According to DFT-HSE06, RhIr2Te3Cl3 (C2/m) has a calculated smallest direct gap of 1.74 eV.

At the DFT-PBEsol level, α′-Ag3In (Pm-3m) (-1.5% biaxial strain in the (001) plane) (remark: doubtful: the k-mesh, or the interpolation on it, may be too coarse) shows a min. optical phonon freq. at Γ (imag. as negative) of 90.40 cm⁻¹, a ρph(300 K) in the ab plane of 5.311 μΩ cm, a ρc (phonon-limited, 300 K) of 5.069 μΩ cm, an electron-phonon coupling parameter of 0.315 and an electronic mean free path at room temperature of 18.32 nm.